manganese thiochromite in No. 12 by r2SCAN => energy above the hull (EAH) 32 meV atom⁻¹, cohesive energy E_c 4.22 eV per atom, mass density 3.91 g/cc
BiIrTe in P213, at 300 K by r2SCAN => wavenumber below which vibrational modes carry 50% of the heat current 52 cm^-1, wavenumber below which vibrational modes carry 90% of the heat current 103 cm^-1
Bi4Se5S in No. 12 by HSE06 + spin-orbit coupling => S (undoped, 300 K) -78 μV/K, S (undoped, 600 K) -97 μV/K, S (undoped, 900 K) -106 μV/K
Be13SnTe14 in P3m1 by r²SCAN+rVV10 => bulk modulus B_0 58 GPa
IrCo2Hf3 in No. 65 by r2SCAN => E_form -0.64 eV per atom
Zr11Co4In9 in Cmmm by r2SCAN => n(Zr 4d) per atom summed over filled states 3.1, occupied Zr 4d band centre relative to E_F -1.94 eV, n(Co 3d) per atom summed over filled states 7.8, occupied Co 3d band centre relative to E_F -2.25 eV, n(In 5s) per atom summed over filled states 1.1, occupied In 5s band centre relative to E_F -6.33 eV
SrB2O4 in P21/c by HSE06 => theoretical bandgap energy 8.09 eV
CuPd2Pt3 in No. 164 by r2SCAN => E_form -0.09 eV per atom
ZnPdAs in No. 216 by PBEsol with the coupling to phonons => Sommerfeld constant γ 5.31 mJ/(mol K²)
MnTi12Sc3C16 in No. 229 by r2SCAN => magnetization M 0.07 μB/atom
Fe2CoPd3Ni2 in R3m by r2SCAN => theoretical bandgap energy 0.00 eV
Mg3BO3F3 in No. 176 by HSE06 => ε_∞ 2.23, refractive index n 1.49, birefringence Δn 0.022, reflectivity below the band gap 0.039, electronic polarisability 7.22 Å³ per formula unit [experimental value: Mg3BO3F3 (phase not stated): refractive index 1.4858 (at 589 nm, least principal value)]
hexagonal Re(0001)/trigonal SiO2(01-11) junction by r²SCAN+rVV10 (remark: this method failed a lab check: work of separation) => separation work 1.54 J/m2
B5N4As in Imm2 by GFN1-xTB (tight binding) => Hill shear modulus 248.8 GPa, Young's modulus E in the Hill approximation 583.6 GPa, isotropic Poisson ratio (VRH) 0.173, Vickers hardness H_V from an empirical formula 37.57 GPa, polycrystalline longitudinal sound velocity 12.19 km/s
niobium hemicarbide in No. 62, n-type carriers by r²SCAN + spin-orbit coupling (remark: The undoped crystal's own electrons and holes change the coefficient by 10 μV/K or more up to 10²¹ per cm³ at 300 K, up to 10²¹ at 600 K and up to 10²¹ at 900 K, and the second set's often at heavier doping and lower temperature too. Those values hang on the overlap, and on giving electrons and holes the same relaxation time. r2SCAN can close a real gap) => thermopower at 900 K for a doping level of 1e+18 cm⁻³ -49 μV/K, thermopower at 900 K for a doping level of 1e+19 cm⁻³ -49 μV/K, thermopower at 900 K for a doping level of 1e+20 cm⁻³ -50 μV/K, thermopower at 900 K for a doping level of 1e+21 cm⁻³ -54 μV/K
TaHf3B4 in No. 6 by r2SCAN => ε_2 at 3 eV excluding the intraband (Drude) term 14, ε_2 at 5 eV excluding the intraband (Drude) term 9.7
WCoMg2O6 in No. 14 by r²SCAN+U => largest on-site spin moment (sphere-integrated) 2.56 μ_B, total energy of the lowest non-AM ordering minus that of the lowest AM ordering -4.8 meV per magnetic atom
tetragonal LuPO4(100)/hexagonal MoSe2(0001) interface by r²SCAN+rVV10 with HSE06 band edges => valence band offset ΔE_v (positive if lower in MoSe2) -3.51 eV, conduction band offset ΔE_c (positive if lower in MoSe2) 3.38 eV
HgCd2MgSSe3 in No. 6 by BEEF-vdW => lowest ω_opt(Γ) (< 0 if imaginary) 20.53 cm^-1
Na3IF2 in No. 164 by r²SCAN+rVV10 (remark: doubtful) => harmonic mean of the directional hole effective masses 0.539 m_e
AlGaMgTe4 in No. 82, at 600 K by r²SCAN+rVV10 => 50% thermal conductivity accumulation frequency at 100 nm grain size 37 cm^-1, 90% thermal conductivity accumulation frequency at 100 nm grain size 80 cm^-1
GaAu2Ca3 in No. 123 by r2SCAN => orbital-resolved DOS at E_F for Ca 3d (eV⁻¹ per Ca atom) 0.51, orbital-resolved DOS at E_F for Au 5d (eV⁻¹ per Au atom) 0.051, orbital-resolved DOS at E_F for Ga 4s (eV⁻¹ per Ga atom) 0.047, orbital-resolved DOS at E_F for Ga 4p (eV⁻¹ per Ga atom) 0.84
NiCuNbMg in No. 216 by SevenNet-l3i5 (machine-learned potential) => E_form -0.04 eV per atom
indium monobismuthide in No. 129, (001) surface, terminated by Bi over 2 In by r²SCAN+rVV10 => Bi surface-atom displacement along the outward normal, referenced to the slab center -0.06 Å
HfSiGe2O8 in No. 65 by r2SCAN => harmonic mean of the directional hole effective masses 1.709 m_e
ScMnTlF6 in No. 149 by HSE06 => theoretical bandgap energy 5.41 eV
cerium tribromide in No. 176 by HSE06 => ε_∞ 4.08, refractive index n 2.02, birefringence Δn 0.110, reflectivity below the band gap 0.114, electronic polarisability 15.2 Å³ per formula unit [experimental value: refractive index 1.9 (single crystal, at 371 nm)]
Mo3N2 in No. 12 by rev-vdW-DF2 => mass density 9.39 g/cc, signed distance to the hull of all other phases (positive above) 51 meV atom⁻¹, density of states at the Fermi level 0.30 per eV per atom
Nb2MoO8 in P1, N on O's site, site 1a at 0.24 0.58 0.63 by r²SCAN with HSE06 band edges (remark: further charges may be stable) => zero-phonon line for electron capture in charge state 0 2.02 eV, relaxation energy E_rel (electron capture, initial charge 0) 0.95 eV, mean energy of the phonons coupled to electron capture by a center of charge 0 86 meV, Huang–Rhys factor S (lower bound, electron capture, q = 0) 11.0, free-to-bound emission peak (radiative electron capture, initial q = 0) 1.08 eV
Zr5C4N in No. 71 by PBEsol => lowest ω_opt(Γ) (< 0 if imaginary) 143.1 cm^-1
RbTaTeO6 in Imma by r2SCAN => shear elastic modulus 94 GPa, modulus of elasticity 226 GPa
Al12WTa3 in No. 71 by mBEEF => electronic DOS in a window of about ±0.4 eV centered on the Fermi energy 0.270 states/eV per atom